Computed values

[DFT-PBE] platinum: cell volume (4 atoms) = 62.49 Å³
[DFT-r2SCAN] orthorhombic MnCoP₂ (manganese cobalt phosphide) (Pmn2₁, orthorhombic): conventional cell volume (8 atoms) = 90.64 Å³, volume per atom = 11.33 Å³